formula; symmetry; theory; remark; result
La2FeGaO6; R-3; PBE; not the ground state; cell volume (hexagonal axes, 30 atoms) 369.8 Å³
Ta2V4W5; P-1; r²SCAN; -; "unit cell volume (Z = 1) 168.6 Å³; volume per atom 15.33 Å³"
Ta2Cu; I4/mcm; EAM (force field); -; "cell volume 190.0 Å³; number of atoms in the cell 12"
Sr2LaSnO; P4/mmm; HSE06; -; "conventional cell volume 132.7 Å³; number of formula units Z 1"
rock-salt TaC; Fm-3m; PBE; -; "unit cell volume 89.86 Å³; number of formula units Z 4"
diamond-cubic germanium; -; AM05; -; "volume of the unit cell 188.0 Å³; number of atoms in the cell 8"
phenakite-type Be2GeO4; -; r²SCAN; -; "volume of the conventional unit cell (hexagonal axes) 1188 Å³; number of atoms in the cell 126"
Ti4RhIn; P4/mmm; MACE-MPA-0 (machine-learned potential); -; "volume of the conventional unit cell 102.7 Å³; number of atoms in the cell 6"
CaInBr3; R3m; PET-OMAD-S (machine-learned potential); -; unit-cell volume (hexagonal axes, Z = 3) 543.9 Å³
YPt2Al3; P6/mmm; MACE-MPA-0 (machine-learned potential); -; "volume of the conventional unit cell 105.1 Å³; number of formula units Z 1"
TlFeO(CO3); P21/c; r²SCAN+U; -; volume of the conventional unit cell (28 atoms) 376.9 Å³
zinc telluride (ZnTe); P6422; r²SCAN; -; cell volume (6 atoms) 155.5 Å³
MnCu2Zn; P4/mmm; MACE-MPA-0 (machine-learned potential); doubtful: it relaxed to a cell whose proportions differ from the given one's by over 8%; "unit cell volume 52.60 Å³; number of atoms in the cell 4"
TiVWAl; F-43m; r²SCAN; -; unit-cell volume (16 atoms) 242.4 Å³
aluminum monoselenide (AlSe); C2/m; r²SCAN+D3(BJ); -; "unit cell volume 209.5 Å³; number of formula units Z 4"
Ra2BaNiO4; P4/nmm; r²SCAN+U; -; "unit cell volume 305.8 Å³; number of atoms in the cell 16"